crystal  symmetry  functional  lowest optical phonon frequency at Γ (imaginary shown as negative) [cm^-1]
GaAl3P3As  Amm2  DFT (PBEsol)  71.86